DFT results

UNiC2 [P4/nmm] by r2SCAN -> unit cell volume 89.92 Å³, number of atoms in the cell 8, volume per atom 11.24 Å³
HfTiTa4Nb2C8 [P-1] by PBEsol -> unit cell volume (16 atoms) 175.7 Å³
CGe4Si [P3m1] by GFN1-xTB (tight binding) -> unit cell volume 122.1 Å³, number of formula units Z 1
Bi2S3 [Pnma] by PBE+D3(BJ) -> unit cell volume 484.5 Å³, number of formula units Z 4
In3AlAsSb3 [Pm] by r2SCAN -> unit cell volume 255.7 Å³, number of atoms in the cell 8
TiHf3B4 [Pmm2] by PBEsol -> unit cell volume 97.03 Å³, number of formula units Z 1, volume per atom 12.13 Å³
Ti6Fe2Co3Ir [I4mm] by r2SCAN (remark: doubtful) -> unit cell volume 326.9 Å³, number of atoms in the cell 24
CdZn3STe3 [Pmm2] by Stillinger-Weber (force field) -> unit cell volume 218.5 Å³, number of formula units Z 1
Sr4O2(SO4)S [P2_1] by r2SCAN -> unit cell volume 445.9 Å³, number of formula units Z 2
KOH [P2_1/c] by r²SCAN+D4 -> unit cell volume (12 atoms) 161.2 Å³, volume per atom 13.43 Å³
CoB [Pnma] by PBE0 -> unit cell volume 59.28 Å³, number of formula units Z 4
CsSrScI6 [P312] by rSCAN -> unit cell volume 477.7 Å³, number of formula units Z 1
Y2Ni3TlGe4 [P-4m2] by PET-OMat-S (machine-learned potential) -> unit cell volume 177.7 Å³, number of atoms in the cell 10
Ca3NiReSe7 [I4mm] by PBEsol -> unit cell volume 545.7 Å³, number of atoms in the cell 24
Hf2Hg [I4/mmm] by r²SCAN+rVV10 -> unit cell volume (Z = 2) 127.4 Å³, volume per atom 21.23 Å³
6R-PbI2 [R-3m] by rev-vdW-DF2 -> unit cell volume (hexagonal axes) 424.3 Å³, number of atoms in the cell 9
LiHoSe2 [R-3m] by r2SCAN -> unit cell volume (hexagonal axes, Z = 3) 274.2 Å³, volume per atom 22.85 Å³
TlSmS2 [R-3m] by PBE -> unit cell volume (hexagonal axes) 332.8 Å³, number of formula units Z 3
K7PbBi2B15O30 [R32] by r2SCAN -> unit cell volume (hexagonal axes) 2368 Å³, number of formula units Z 3
MoAs2 [P6_3/mmc] by PBEsol -> unit cell volume 112.0 Å³, number of atoms in the cell 6
YbBe2Si2 [C2/m] by r2SCAN -> unit cell volume (Z = 2) 143.4 Å³
NaTl2InF6 [R3] by PBE0 -> unit cell volume (hexagonal axes, Z = 3) 561.3 Å³
VCo2Pb [Fm-3m] by HSE06 (remark: doubtful: the cell isn't fully relaxed) -> unit cell volume (16 atoms) 230.1 Å³
La2InGe [Fm-3m] by r2SCAN -> unit cell volume 460.5 Å³, number of formula units Z 4
Hf2SSe3 [P3m1] by LDA -> unit cell volume 135.8 Å³, number of formula units Z 1
K2AgRuF6 [Fm-3m] by PBEsol -> unit cell volume (40 atoms) 639.8 Å³
Ba3SrCa4Sn4 [Pm] by PET-MAD-S 1.6 (machine-learned potential) -> unit cell volume (12 atoms) 447.1 Å³
NiAl [P2_13] by r²SCAN+SOC -> unit cell volume 95.93 Å³, number of atoms in the cell 8
Ti4PbGe [P-6m2] by PBEsol -> unit cell volume 101.4 Å³, number of formula units Z 1
BeTe [F-43m] by PBEsol -> unit cell volume 176.8 Å³, number of formula units Z 4
Y6Ru5Pd [Immm] by r2SCAN -> unit cell volume (24 atoms) 474.5 Å³
NaZrIn2 [P4/mmm] by PBE -> unit cell volume 96.92 Å³, number of atoms in the cell 4